DFT results

MgCdIn4O8 in F-43m by PBEsol+D3(BJ) → cell volume (56 atoms) 738.0 Å³
Hf$_2$NbC$_2$N in P3m1, #156 by AM05 → unit-cell volume 69.44 Å³, number of atoms in the cell 6
ZrMoN$_2$ in P$\bar{6}$m2, #187 by PBEsol → unit-cell volume 42.73 Å³, number of formula units Z 1
ZnGeN2 in P3m1 by PET-OMat-S (machine-learned potential) → unit cell volume (4 atoms) 47.84 Å³
CsCu$_2$Cl$_2$I in P2$_1$/m, #11 by HSE06 → cell volume (12 atoms) 370.7 Å³
CsTlOsO$_4$ in I$\bar{4}$, #82 by r2SCAN+rVV10 → cell volume 350.7 Å³, number of formula units Z 2
IrRhNi2Al4 in R-3m by PBEsol → cell volume (hexagonal axes) 303.5 Å³, number of formula units Z 3, volume per atom 12.65 Å³
Mg$_{10}$N in P$\bar{3}$m1, #164 by r2SCAN → cell volume (11 atoms) 226.2 Å³, volume per atom 20.56 Å³